Computed values

Calculations on the ordered Mg0.5Hg0.5S (010) surface (Pmc21, No. 26) (slab thickness = 14.0 Å) with hybrid DFT (HSE06) yield a theoretical lowest direct band-gap energy E_dir of 2.446 eV.

Calculations on Al1 B1 N2 (P-4m2, No. 115) (-1.5% uniaxial deformation along [100]) with SCAN+rVV10 yield a theoretical lowest direct band-gap energy E_dir of 3.588 eV.

Calculations on Cd1 Ga4 P4 Se1 (R3m, No. 160) with WC yield a theoretical lowest direct band-gap energy E_dir of 1.092 eV.

Calculations on Al1 In3 P2 Sb2 (Amm2, No. 38) (+2% uniaxial deformation along [100]) with DFT (r2SCAN) yield a theoretical lowest direct band-gap energy E_dir of 0.293 eV.